Simulation summary

Task: estimate the r2SCAN+rVV10 result for tetragonal CaRhMnSi2 (calcium rhodium manganese silicide) (I-4m2).
Answer: volume of the conventional unit cell (10 atoms) 164.7 Å³